rhombohedral AlNb3(PO4)6 (R3)
functional: DFT (r2SCAN)
ordinary refractive index: 1.811
nc: 1.772

orthorhombic ScNbIr2Sb2 (Pmn2_1)
functional: DFT (r2SCAN)
n (E ∥ a): 4.004
refractive index nb (E ∥ b): 3.984
nc: 3.993

AgGaGeSe4 (I-4)
functional: DFT (r2SCAN)
ordinary refractive index: 2.774
nc: 2.783

chalcopyrite InAlAs2 (I-42d)
functional: r²SCAN and r²SCAN+rVV10
ordinary refractive index: 3.141
nc: 3.103

orthorhombic Al5As2PSe3 (Pmm2)
functional: DFT (r2SCAN)
n (E ∥ a): 2.567
refractive index nb (E ∥ b): 2.552
nc: 2.555

rhombohedral Cd4ZnS5 (R3m)
functional: DFT (r2SCAN)
ordinary refractive index: 2.341
nc: 2.358

rhombohedral Sr3La4O9 (R3)
functional: DFT (r2SCAN)
ordinary refractive index: 1.951
nc: 1.940

hexagonal Hg3AsS4Br (P6_3mc)
functional: DFT (r2SCAN)
ordinary refractive index: 2.727
nc: 2.196

rhombohedral SrLaSbTe (R3m)
functional: DFT (r2SCAN)
ordinary refractive index: 3.075
nc: 2.864

trigonal mercury(II) telluride (P3_221)
functional: r²SCAN and r²SCAN+rVV10
ordinary refractive index: 3.627
nc: 4.178
measured: HgTe (F-43m): refractive index = 3.7